SnZnCu₂Te₂Se₂ (space group C2, no. 5); r2SCAN+rVV10; bulk elastic modulus: 60 GPa
HfV3P2 (space group I4mm); HSE06; bulk elastic modulus: 203 GPa
Mg3Ag7Ga2 (space group I4/mmm); r2SCAN; bulk elastic modulus: 83 GPa
Ga₃CuGd (space group I4mm, no. 107); r2SCAN; bulk elastic modulus: 93 GPa
Au₂Rh₂Ba₃ (space group C2/m, no. 12); r2SCAN; bulk elastic modulus: 41 GPa
Sc₄Sb₂GeP (space group P3̄m1, no. 164); r2SCAN; bulk elastic modulus: 79 GPa
TiIrGa2 (space group Cmcm); r2SCAN; bulk elastic modulus: 159 GPa
Ca2MgGa3 (space group Cm); r2SCAN; bulk elastic modulus: 48 GPa